DFT results

Calculations on BiGeTe$_3$ (space group C2/m) with r2SCAN + SOC (remark: The undoped crystal's own electrons and holes change the coefficient by 10 μV/K or more up to 10²⁰ per cm³ at 300 K, up to 10²¹ at 600 K and up to 10²¹ at 900 K, and the second set's often at heavier doping and lower temperature too. Those values, of which some even have their sign reversed, hang on the overlap, and on giving electrons and holes the same relaxation time. r2SCAN can close a real gap. HSE06 gives these bands no gap) yield a σ/τ (no doping, third principal direction, T = 600 K) of 12 ×10¹⁸ per Ω m s.